Calculated properties

[r2SCAN] Sc4Ni2CuGa in R-3m: maximum ρλ over the transport axes = 13.2 ×10⁻¹⁶ Ω m²
[r2SCAN] LaY2Ni3In3 in Amm2: maximum ρλ over the transport axes = 32.5 ×10⁻¹⁶ Ω m²
[r2SCAN] Sc6Ru5Al in Immm: maximum ρλ over the transport axes = 20.7 ×10⁻¹⁶ Ω m²
[r2SCAN] RhRuSe4 in P2_1/c: maximum ρλ over the transport axes = 30.3 ×10⁻¹⁶ Ω m²
[r2SCAN] BaPtAsO6 in P312: maximum ρλ over the transport axes = 663 ×10⁻¹⁶ Ω m², degree of transport spin polarisation = -100 %
[r2SCAN] BaNiZnGa2 in P4/mmm: maximum ρλ over the transport axes = 33.9 ×10⁻¹⁶ Ω m²
[r2SCAN] Y2SiP in Cmcm: maximum ρλ over the transport axes = 49.6 ×10⁻¹⁶ Ω m²
[r2SCAN] La8Rh2C in C2/m: maximum ρλ over the transport axes = 47.8 ×10⁻¹⁶ Ω m², degree of transport spin polarisation = 37 %
[r2SCAN] ordered Ba0.5Sr0.375Ca0.125 in C2/m: maximum ρλ over the transport axes = 379 ×10⁻¹⁶ Ω m²
[r2SCAN] Hf4NiCuAs2 in Pm: maximum ρλ over the transport axes = 45.9 ×10⁻¹⁶ Ω m², degree of transport spin polarisation = 13 %
[r2SCAN] MnIr5Ga4 in P4/mmm: maximum ρλ over the transport axes = 185 ×10⁻¹⁶ Ω m²
[r2SCAN] La5Ir2Ag in I4/mcm: maximum ρλ over the transport axes = 25.5 ×10⁻¹⁶ Ω m², degree of transport spin polarisation = -2 %